DFT results

1. Cu5AgZn2 (Amm2, no. 38): r²SCAN reflectivity (450 nm) 63 %, reflectivity (550 nm) 79 %, reflectivity (633 nm) 87 %, reflectivity (650 nm) 88 %
2. BaMgCuGa (R3m): r²SCAN resistivity–mean free path product along the worst axis 27.1 ×10⁻¹⁶ Ω m², current spin polarization 15 %
3. Rb2WCl2F4 (C2/m): r2SCAN+U splitting between the top valence band and the next same-spin band 0.00 eV
4. Y3Ir2PdIn2Sn (Amm2, no. 38), 119Sn Mössbauer spectrum: r²SCAN tin isomer shift referenced to SnO2 or CaSnO3 1.70 mm/s, ΔE_Q(Sn) 0.63 mm/s, principal component of the electric field gradient at the tin site -7.25 ×10²¹ V/m², asymmetry parameter of the electric field gradient at Sn 0.52
5. MnGe2O6 (P4_2/mnm, no. 136), temperature: 300, grain: 20: r2SCAN+U (remark: without scattering by spins) largest principal value of the r2SCAN+U BTE lattice thermal conductivity tensor at 300 K 46.43 W/m-K, average κ_L at 300 K without isotope scattering (r2SCAN+U, phonon BTE) 39.17 W/m-K, lattice thermal conductivity along the a axis at 300 K from the Boltzmann transport equation with r2SCAN+U 33.01 W/m-K, b-axis lattice thermal conductivity κ_l at T = 300 K from Boltzmann transport theory at the r²SCAN+U level 33.01 W/m-K, c-axis lattice thermal conductivity at 300 K from the Boltzmann transport equation with r2SCAN+U 46.43 W/m-K
6. CaLaBi6 (P4/mmm): r2SCAN+rVV10 shear modulus 12.7 GPa, tensile modulus 35.4 GPa, Poisson ratio 0.39, volumetric mass density 9.75 g cm⁻³, B 55.1 GPa, elastic anisotropy (universal index) 1.9
7. Y5Si3C (P6_3/mcm, no. 193): r²SCAN bare intraband plasma frequency ħω_p 1.95 eV, smallest principal Drude plasma energy ħω_p 1.15 eV, energy of the lowest-lying plasmon 14.55 eV, solar absorptance of an opaque sample 53 %, T_vis of a 10 nm film 28 %, spectral width of the hyperbolic regime 0.00 eV
8. BaNi2Pb2O7 (I4/mmm): HSE (remark: not the ground state) softest optical mode frequency at q = 0 (negative if unstable) 63.67 cm⁻¹
9. KNaPaF6 (P-3, no. 147): r²SCAN E_f -3.72 eV per atom
10. CsRa2Nb3O10 (P4/mmm, no. 123): r²SCAN convex hull distance ΔE_hull 9 meV atom⁻¹, cohesive energy 6.19 eV per atom, volumetric mass density 6.60 g cm⁻³, formation energy per atom including spin-orbit coupling -2.985 eV per atom
11. Ba2MgS3 (P-3m1): PET-MAD-S 1.6 (machine-learned potential) softest optical mode frequency at q = 0 (negative if unstable) 67.64 cm⁻¹
12. Sc2MgHf (R3m, no. 160): r²SCAN Sc 3d projected DOS at the Fermi level (states/eV per Sc atom) 1.09, Hf 5d projected DOS at the Fermi level (states/eV per Hf atom) 0.88
13. Cs3NaZn2Sn2 (Pm, no. 6): r²SCAN electron effective mass m_e* along the b direction 0.42 m0, electron eff. mass (3° off the (100) normal) 0.86 m0, electron mass 3° off the c-axis 5.5 m0
14. MgRuCo2C (P4/mmm), +3% biaxial strain in the (001) plane, other dimensions held: r²SCAN (remark: doubtful: the run may have ended in a false, metastable or unconverged electronic or spin state) DOS within ~0.2 eV of E_F 0.816 states/eV per atom, spin polarization around the Fermi energy -57.89 %, largest local spin magnetic moment μ_spin 1.571 μ_B, orbital magnetic moment μ_L of the most magnetic species 0.056 μ_B, strain energy per atom 37.82 meV atom⁻¹, mean in-plane stress (negative in compression) 9.153 GPa
15. ordered Mg0.5Zn0.5Te (P-4m2, no. 115): r2SCAN+rVV10 Mg RMS displacement per axis at 0 K 0.062 Å, Zn RMS displacement per axis at 0 K 0.052 Å, Te RMS displacement per axis at 0 K 0.042 Å
16. film of tetragonal Ta3B2 (100) on rhombohedral Ti5Al2C3 (0001): r2SCAN+rVV10 ideal work of separation 4.32 J/m², shortest nearest-neighbor distance across the interface 2.18 Å, ΔΦ (film relative to the substrate) -0.190 eV